Q: What does r2SCAN give for Heusler ScPd<sub>2</sub>Sn (Fm-3m)?
A: The resistivity at 300 K of a square wire 8 nm wide in r2SCAN is 64.3 μΩ cm.